Simulation summary

r²SCAN gives interstitial H in Zn8Hf9N18 (P3m1) a binding energy of one added H atom of 2.35 eV, a volume that one added H atom takes up of -0.5 Å³ and a change of the cell's net moment with one H atom added of 0.00 μB.